Calculated properties

tetragonal PbCuAsF [P4/nmm, no. 129] was studied in PET-MAD-S 1.6 (machine-learned potential), where its unit cell volume equals 145.4 Å³, its number of atoms in the cell equals 8 and its volume per atom equals 18.17 Å³.

Hf6Mo3Tl2In [Cmmm] was studied in HSE03, where its unit cell volume (24 atoms) equals 485.6 Å³.

Within r2SCAN, tetragonal Mg4YPt5 [P4/mmm, no. 123] is found to have a unit cell volume (Z = 1) of 167.8 Å³.

Within r2SCAN, L12 ScPd3 is found to have a unit cell volume (Z = 1) of 62.76 Å³ and a volume per atom of 15.69 Å³.

Within r2SCAN+D3(BJ), fcc Ar [Fm-3m] is found to have a unit cell volume (4 atoms) of 148.6 Å³.

Within PBE, tetragonal CoPdNi2 [I4/mmm, no. 139] is found to have a unit cell volume (8 atoms) of 96.90 Å³.

TiSiC2 [P63mc] was studied in PBEsol, where its unit cell volume (8 atoms) equals 92.69 Å³.

Within MACE-MPA-0 (machine-learned potential), HfGeSi2O8 [I-4m2] is found to have a unit cell volume (Z = 2) of 246.0 Å³ and a volume per atom of 10.25 Å³.

Within PBEsol, monoclinic Hf2CN [C2/m, no. 12] is found to have a unit cell volume of 188.5 Å³, a number of atoms in the cell of 16 and a volume per atom of 11.78 Å³.

Within rigid-ion Morse (force field), tetragonal BaSrZr2O6 [I-42m, no. 121] is found to have a unit cell volume of 290.4 Å³ and a number of atoms in the cell of 20.

trigonal ZrNb2C3 [P-3m1, no. 164] was studied in r2SCAN, where its unit cell volume (Z = 1) equals 70.80 Å³ and its volume per atom equals 11.80 Å³.

ZrAl3-type Pd3In [I4/mmm] was studied in r2SCAN, where its unit cell volume (16 atoms) equals 255.5 Å³.